AlB2-type NbB2 in P6/mmm, +2% uniaxial strain along [11-20] by r2SCAN → intrinsic resistivity at 300 K 10.0 μΩ-cm [experiment: unstrained NbB2 (AlB2 type, P6/mmm): resistivity = 32 μΩ cm (298 K)]